Calculated properties

fluorite-type CoSi2 [Fm-3m] was studied in DFT-LDA, where its unit cell volume equals 146.7 Å³, its number of formula units Z equals 4 and its volume per atom equals 12.22 Å³. TaSi5C3Ge3 [#6] was studied in PET-OMat-S (machine-learned potential), where its unit-cell volume equals 179.4 Å³ and its number of atoms in the cell equals 12. Within hybrid DFT (HSE06), KAgF2 [#194] is found to have a cell volume V (Z = 2) of 137.0 Å³. VMo5Ge2 [#115] was studied in MACE-MPA-0 (machine-learned potential), where its cell volume V (8 atoms) equals 120.2 Å³ and its volume per atom equals 15.02 Å³. Within DFT (PBE), Zr3Si3N8 [Pm] is found to have a volume of the conventional unit cell of 193.5 Å³ and a number of atoms in the cell of 14. Within PET-OMat-S (machine-learned potential), Ir5ZnAl4 [#123] is found to have a unit cell volume (Z = 1) of 137.4 Å³. TiRhAl2 [#123] was studied in DFT-LDA, where its unit cell volume (4 atoms) equals 56.61 Å³. Within DFT (r2SCAN), CdAlBiTe [R3m] is found to have a unit cell volume (hexagonal axes, Z = 3) of 402.5 Å³ and a volume per atom of 33.54 Å³.